Computed values

ordered Mg0.5Cd0.5Te0.5Se0.5 (R3m), F_Se defect / r2SCAN+rVV10 with HSE06 band edges / zero phonon line (electron capture at charge 0): 0.99 eV / relaxation energy (electron capture at charge 0): 0.86 eV / mean phonon energy (electron capture at charge 0): 17 meV / lower bound on the Huang Rhys factor (electron capture at charge 0): 50.4 / classical barrier to nonradiative capture (electron capture at charge 0): 0.01 eV
TaNbCAs (P-3m1), Si substituting for As, 1 in 8 / rMS-RPBEl (remark: doubtful: it includes the strain energy of another functional's geometry) / substitution energy: 0.52 eV
Hf4SiC2 (Cmcm) / DFT-r2SCAN / electrons outside the atoms per formula unit: 0.03
bromopyromorphite (Pb5P3O12Br) / DFT-r2SCAN / percent change of axes for 1 percent of volume (a): 0.41 / percent change of axes for 1 percent of volume (c): 0.18
TiSe3 (P21/m) / HSE06+SOC / undoped conductivity over relaxation time (third, 300 K): 7.8e-05 ×10¹⁸ per Ω m s / undoped conductivity over relaxation time (third, 600 K): 0.012 ×10¹⁸ per Ω m s / undoped conductivity over relaxation time (third, 900 K): 0.075 ×10¹⁸ per Ω m s
GdBaO3 (R-3c) / DFT-r2SCAN / wavelength (dip in reflectance): 490 nm / reflectance (dip in reflectance): 0.0 %
K2TeBr6 (P4/mnc) / r2SCAN+rVV10 / hole mass (in the ab plane): 1.8 m_e / hole mass (along c): 2.2 m_e
TlCl(100)/WO3(001) interface / r2SCAN+rVV10 with HSE06 band edges / valence offset (film less substrate): 1.99 eV / conduction offset (film less substrate): 2.60 eV
MoS2 (P6_3/mmc), Ta_Mo defect / r2SCAN+rVV10 with HSE06 band edges (remark: further charges may be stable; The perfect crystal gains by a distortion that a defect or a carrier set off in another calculation, so it is probably unstable at 0 K, and these numbers are for the undistorted form) / unpaired electrons (charge 0): 1 / unpaired electrons (charge -1): 0.00
Pd3NiNa3O8 (C2/m) / r2SCAN+U / energy above hull: 66 meV/atom / density: 5.51 g/cm³
Sc5RhGa4 (P4/mmm) / DFT-r2SCAN / volume: 18.2 Å³/atom
Tm(NO3)3 (P21/c), (100) surface, ending in O over O and N, from the bulk band edges / DFT-HSE06 (remark: 4f levels left out) / surface electron affinity: 4.25 eV
Mg3La2Li (R-3m) / r2SCAN with the coupling to phonons / Sommerfeld coefficient γ in r2SCAN: 17.30 mJ/(mol K²)
CsCr2ThO8 (P-1) / r2SCAN+U / calculated least direct gap: 0.54 eV / calculated band gap with spin-orbit coupling: 0.50 eV
Pt5Sr2B4 (C2/m) / DFT-r2SCAN / colour CIELAB (L*): 74 / colour CIELAB (a*): 0.00 / colour CIELAB (b*): 2 / colour CIELAB (C*): 2
Cd2GeSiP4 (I-4), P vacancy / DFT-HSE06 (remark: further charges may be stable) / transition level above valence band (-1/-2): 2.01 eV / transition level below conduction band (-1/-2): 0.07 eV